Q: What does r²SCAN give for barium dimolybdate [Cmc21, no. 36]?
A: The magnetic moment is 0.00 μB/formula unit.

Q: What does r2SCAN+U give for iron(II) sulfate [Pnma, no. 62]?
A: The magnetic moment is 0.00 μB/formula unit.

Task: estimate the r²SCAN result for LaLu2Bi3 [P63/mcm, no. 193].
Answer: magnetic moment 0.00 μB/formula unit

Q: What does TM give for potassium hexabromoosmate(IV) [C2/m, no. 12] (remark: other calculations of this phase find no net moment)?
A: The magnetic moment is 2.00 μB/formula unit.

Task: estimate the r²SCAN result for BaSn4Te3S2 [R-3m, no. 166].
Answer: magnetic moment 0.00 μB/formula unit

Task: estimate the r²SCAN result for Ti6Al2C [Fm-3m, no. 225] (remark: the magnetic order is undecided).
Answer: magnetic moment 2.41 μB/formula unit

Task: estimate the PBE+U result for Cs4MnGe2O7 [P-1, no. 2] (remark: another spin order may be lower).
Answer: magnetic moment 5.00 μB/formula unit

Task: estimate the r²SCAN result for La3NiSn2 [Pnma, no. 62].
Answer: magnetic moment 1.0 μB/formula unit

Task: estimate the r²SCAN result for FeMo3S4 [P-1, no. 2].
Answer: magnetic moment 0.00 μB/formula unit

Q: What does GGA-PBE give for CrNi2Pb3 [I41/amd, no. 141]?
A: The magnetic moment is 0.00 μB/formula unit.

Task: estimate the LDA result for TiAlO3 [R3c, no. 161] (remark: another spin order may be lower).
Answer: magnetic moment 1.00 μB/formula unit

Task: estimate the WC result for Mg2GdAg [I4/mmm, no. 139].
Answer: magnetic moment 0.00 μB/formula unit